Computed values

With PBEsol, we obtain for Cs2KHoCl6 (Fm-3m) a unit cell volume (Z = 4) of 1355 Å³ and a volume per atom of 33.87 Å³.
Calculations on CrBiO$_{3}$ (Pm-3m) with r2SCAN+rVV10 (remark: not the ground state) yield a unit cell volume (Z = 1) of 56.98 Å³.
With PBEsol, we obtain for FeWP$_{2}$ (P6$_{3}$/mmc) a unit cell volume of 103.6 Å³, a number of formula units Z of 2 and a volume per atom of 12.95 Å³.
With PBEsol, we obtain for zinc-blende CdSe (F-43m) a unit cell volume of 225.9 Å³ and a number of atoms in the cell of 8.
Calculations on CsYS$_{2}$ (R3m) with SevenNet-0 (machine-learned potential) yield a unit cell volume (hexagonal axes, Z = 3) of 357.0 Å³ and a volume per atom of 29.75 Å³.
Calculations on Sn$_{2}$GeSeTe$_{2}$ (P3m1) with r2SCAN yield a unit cell volume (Z = 1) of 177.8 Å³ and a volume per atom of 29.64 Å³.
With PET-OMAD-S (machine-learned potential), we obtain for LaPd$_{2}$Ga$_{2}$ (I4/mmm) (remark: doubtful: it relaxed to a cell whose proportions differ from the given one's by over 8%) a unit cell volume of 190.0 Å³ and a number of atoms in the cell of 10.
With rigid-ion Morse (force field), we obtain for ZrSiO$_{4}$ (C2) a unit cell volume of 584.6 Å³, a number of formula units Z of 4 and a volume per atom of 24.36 Å³.